Calculated properties

Cr$_3$CsS$_3$ (P6$_3$/m); r2SCAN+SOC; anisotropy constant K -0.28 MJ/m³; E$_{MAE}$ -0.095 meV per magnetic atom
CaFe12B6 (R-3m); r2SCAN+SOC; anisotropy constant K -0.46 MJ/m³; E$_{MAE}$ -0.048 meV per magnetic atom; spin magnetisation 1.55 T
FeGaPt$_3$ (C2/c); r2SCAN+SOC; anisotropy constant K 3.86 MJ/m³; E$_{MAE}$ 1.8 meV per magnetic atom; magnetic anisotropy field H$_K$ 16 T; dimensionless magnetic hardness (κ) 3.56; BH_max limit 76 kJ/m³; spin magnetisation 0.62 T
Ba$_3$MnO$_9$Ru$_2$ (P$\bar{3}$m1); r2SCAN+SOC; anisotropy constant K 0.51 MJ/m³; E$_{MAE}$ 0.21 meV per magnetic atom
Mn$_4$MoNb (F$\bar{4}$3m); r2SCAN+SOC; anisotropy constant K 1.65 MJ/m³; E$_{MAE}$ 0.22 meV per magnetic atom
HfCrGe (P-62m); r2SCAN+SOC; anisotropy constant K -0.97 MJ/m³; E$_{MAE}$ -0.30 meV per magnetic atom; spin magnetisation 0.48 T
FeGePt$_2$ (Fmmm); r2SCAN+SOC; anisotropy constant K 5.51 MJ/m³; E$_{MAE}$ 2.0 meV per magnetic atom
BaFeRuP2 (I-4m2); r2SCAN+SOC; anisotropy constant K 0.11 MJ/m³; E$_{MAE}$ 0.066 meV per magnetic atom
Rh4PdPt5 (P4/mmm); r2SCAN+SOC; anisotropy constant K 3.48 MJ/m³; E$_{MAE}$ 0.64 meV per magnetic atom; spin magnetisation 0.07 T
MgO$_6$RhSr$_2$ (I4/m); r2SCAN+SOC; anisotropy constant K 0.47 MJ/m³; E$_{MAE}$ 0.36 meV per magnetic atom
Co$_6$FeMn (Amm2); r2SCAN+SOC; anisotropy constant K 0.24 MJ/m³; E$_{MAE}$ 0.017 meV per magnetic atom; magnetic anisotropy field H$_K$ 0.26 T; dimensionless magnetic hardness (κ) 0.24; BH_max limit 424 kJ/m³; spin magnetisation 2.28 T
Cr$_3$Sn$_2$V$_3$ (R32); r2SCAN+SOC; anisotropy constant K 0.44 MJ/m³; E$_{MAE}$ 0.060 meV per magnetic atom